[r2SCAN+rVV10] I-42m Zr3GeO8(001) on R-3m GeSb2Te4(0001): work of separation = 0.339 J/m², shortest distance across = 3.22 Å
[r2SCAN+rVV10] Cu (100) on a polar orthorhombic ZrO2 (100) substrate (remark: this method failed a lab check: work of separation): work of separation = 1.14 J/m²
[r2SCAN+rVV10] Nd2O2Te (101) on a Gd2O3 (110) substrate: work of separation = 1.55 J/m², shortest distance across = 2.22 Å, interface dipole = -0.244 eV
[r2SCAN+rVV10] AlInP2 (112) [zincblende (110)] on a CuInS2 (110) substrate, coincidence cell 2: work of separation = 1.66 J/m², shortest distance across = 2.24 Å, interface dipole = -0.0979 eV
[r2SCAN+rVV10] Al (110) on a HfTe2 (0001) substrate: work of separation = 0.490 J/m², shortest distance across = 2.81 Å, contact potential = -0.806 eV
[r2SCAN+rVV10] CaO2 (001) on an InP (110) substrate: work of separation = 1.16 J/m², shortest distance across = 1.56 Å, interface dipole = -0.68 eV
[r2SCAN+rVV10] Immm RbO(011) on P42/mnm MgTa2O6(101): work of separation = 0.403 J/m², shortest distance across = 1.97 Å, interface dipole = -2.03 eV
[r2SCAN+rVV10] KYS2 (10-14) on a Ge (110) substrate: work of separation = 0.580 J/m², shortest distance across = 2.45 Å, interface dipole = -1.45 eV
[r2SCAN+rVV10] I-42d ZnSnP2(110) on Fm-3m SrF2(110): work of separation = 0.748 J/m², shortest distance across = 2.14 Å, interface dipole = 2.23 eV
[r2SCAN+rVV10] CuInSe2 (101) on a Cr2O3 (01-12) substrate: work of separation = 0.711 J/m², shortest distance across = 2.20 Å, interface dipole = 0.493 eV
[r2SCAN+rVV10] In (101) on a Bi2O2Se (112) substrate (remark: this method failed a lab check: work of separation): work of separation = 0.785 J/m²
[r2SCAN+rVV10] Fd-3m Lu2Sn2O7(110) on P-4m2 InGaP2(100) [zincblende (110)]: work of separation = 0.93 J/m², shortest distance across = 1.64 Å, interface dipole = -0.80 eV